{"compound": "La2MgSnC", "space_group": "P4/mmm, tetragonal", "method": "r²SCAN", "R(450 nm) [%]": 47, "R(550 nm) [%]": 42, "R(633 nm) [%]": 44, "R(650 nm) [%]": 45}
{"compound": "Bi3O3S", "space_group": "R-3, rhombohedral", "method": "r²SCAN", "R(450 nm) [%]": 25, "R(550 nm) [%]": 22, "R(633 nm) [%]": 18, "R(650 nm) [%]": 19}